Simulation summary

Al4SiO8 (space group P-1) by r2SCAN+rVV10 => volume of the unit cell 836.2 Å³, number of atoms in the cell 78
YNiSi2 (space group Cmcm) by PBE => unit cell volume 261.6 Å³, number of atoms in the cell 16